DFT results

Within PBE, face-centered cubic Pt is found to have a unit cell volume (4 atoms) of 62.47 Å³.
Within r2SCAN, trigonal cesium gadolinium yttrium oxide Cs2GdYO4 [P-3m1] is found to have a unit cell volume (8 atoms) of 150.2 Å³.
cubic Ag2NiSn intermetallic [Fm-3m] was studied in r2SCAN+rVV10, where its unit cell volume equals 264.2 Å³ and its number of formula units Z equals 4.
tetragonal MgZr3Ti2 intermetallic [P4/mmm] was studied in HSE06, where its unit cell volume (Z = 1) equals 127.5 Å³.
rhombohedral PtCu4Al2 intermetallic [R3m] was studied in PBEsol, where its unit cell volume (hexagonal axes) equals 276.4 Å³ and its number of atoms in the cell equals 21.
monoclinic manganese chromium oxide Mn2CrO4 [C2/c] was studied in r2SCAN, where its unit cell volume equals 303.0 Å³ and its number of atoms in the cell equals 28.
Within r2SCAN, Ti3Ir4 [I4/mmm] is found to have a unit cell volume (14 atoms) of 210.8 Å³ and a volume per atom of 15.06 Å³.
TaAgAl [P2/m] was studied in r2SCAN, where its unit cell volume (Z = 6) equals 302.2 Å³ and its volume per atom equals 16.79 Å³.
Within LDA, trigonal calcium scandium copper silicide CaScCu2Si2 [P-3m1] is found to have a unit cell volume of 99.82 Å³ and a number of atoms in the cell of 6.
tetragonal Ti4Ru4C3N [I4mm] was studied in r2SCAN, where its unit cell volume equals 272.9 Å³ and its number of atoms in the cell equals 24.
Within LDA, cubic CaBrF [F-43m] is found to have a unit cell volume of 249.5 Å³ and a number of formula units Z of 4.
ZnSiN2 [I-42d] was studied in HSE06, where its unit cell volume equals 164.0 Å³, its number of formula units Z equals 4 and its volume per atom equals 10.25 Å³.